DFT results

[r2SCAN+rVV10] MgNi₂Zn₃ (space group P6/mmm), using the MgPd₂Zn₃ cell parameters: net spin moment = 0.00 μB/atom
[r2SCAN+U] V(PO4)F (space group P-1): hydrostatic pressure coefficient of the energy gap = 0.2 meV/GPa, calculated volume deformation potential of the band gap aV = -0.01 eV, calculated direct-gap volume deformation potential aV = 0.14 eV, normalized volume derivative of the magnetic moment, (V/M)(dM/dV) = 0.20, K = 66.0 GPa
[r2SCAN+rVV10 and r2SCAN] BaSrAuP (space group F-43m): piezoelectric stress coefficient e33 maximized over crystal orientation = 0.21 C/m², effective d33 along the optimum direction = 5.4 pC/N, maximum shear piezoelectric coefficient d = 9.3 pC/N, unsigned hydrostatic piezo coefficient dh = 0.0 pC/N, largest longitudinal piezoelectric voltage constant = 18.7 mV m/N, (k_t²)_max = 0.2 %
[r2SCAN shifted to the HSE06 gap] RbBaZnF6 (space group Imma): calculated excess of the optical onset over the energy gap = 0.29 eV, energy at which direct absorption first reaches 10 per micrometre = 2.32 eV, absorption coefficient at 589 nm from direct transitions = 1.4 per μm, limiting efficiency of a 0.5-micrometre-thick solar cell based on the direct absorption spectrum = 20.4 %
[PBEsol, with HSE06's band energies] Ag₂AlGaSe₄ (space group I4̄): percentage of n-type resistivity due to acoustic-phonon scattering, rounded to the nearest 5% = 0.00 %, momentum relaxation time τm of electrons = 70 fs, electron mobility along the highest-mobility axis (full matrix elements) = 820 cm2/V·s, n-type Seebeck coefficient magnitude predicted by that model for 10¹⁸ carriers/cm³ = 230 uV/K, electron density-of-states effective mass (HSE06) = 0.15 m₀, in-plane (basal) mobility of electrons in a uniaxial crystal = 760 cm2/V·s
[r2SCAN meta-GGA] Ti5Ir3 (space group P4/mmm): ρλ along the worst axis = 39.7 ×10⁻¹⁶ Ω m²
[r2SCAN meta-GGA] OZr₃ (space group P6₃22): one-dimensional rms displacement of Zr atoms at 0 K = 0.036 angstrom, one-dimensional rms displacement of O atoms at 0 K = 0.053 angstrom
[r2SCAN with HSE06 band edges] MgHf2O5 (space group Cmcm), Cl on O's site, site 4c at 0 0.77 0.25, in the growth that favours it most (remark: further charges may be stable): charge-state +1 formation energy (EF at the VB maximum) = -3.34 eV, charge-state 0 formation energy (EF at the VB maximum) = 1.93 eV, charge-state -1 formation energy (EF at the VB maximum) = 7.76 eV
[DFT-LDA] S₃Zr (space group P2₁/m), sheet, 1 monolayer: cleavage energy Ecl = 0.25 J/m2
[rev-vdW-DF2] AlAsIn₃P₃ (space group Pmm2): calculated band gap Eg = 0.62 eV
[r2SCAN+rVV10] ZrS₃(001) with a Bi₄Se₃(0001) overlayer: minimum interfacial distance = 3.71 angstrom, interfacial dipole shift = -0.60 eV
[r2SCAN meta-GGA] B₂FeMn (space group Pmn2₁): local magnetic moment on Mn = 2.21 Bohr magnetons, local magnetic moment on Fe = 2.11 Bohr magnetons
[r2SCAN meta-GGA] La₄O₄S₂Se (space group Amm2): E_hull = 2 meV atom⁻¹, cohesive energy (E_coh) = 6.37 eV atom⁻¹, ρ_calc = 5.60 g cm⁻³
[HSE06 hybrid DFT] C₂₀H₂₈CuN₁₀O₈ (space group P1̄): size of the largest magnetic moment inside any copper atomic sphere = 0.73 Bohr magnetons
[r2SCAN meta-GGA] Ag₄Zr₃ (space group I4/mmm): bulk modulus = 118 GPa
[HSE06 hybrid DFT] AtBr₅Fr₂Nb (space group I4mm): calculated min. direct gap = 1.16 eV